DFT results

ordered WS0.25Se1.75 (#156) by PET-MAD-S 1.6+D3(BJ) (machine-learned potential) => unit cell volume (12 atoms) 244.9 Å³, volume per atom 20.40 Å³
O6SnSrZr2 (#123) by GGA-PBEsol => unit cell volume (Z = 1) 141.1 Å³, volume per atom 14.11 Å³
BaMn2Sb2 (#139) by GGA-PBEsol => cell volume V (10 atoms) 253.1 Å³, volume per atom 25.31 Å³
chalcopyrite AgGaS2 (I-42d) by DFT-LDA => volume of the conventional unit cell 325.1 Å³, number of atoms in the cell 16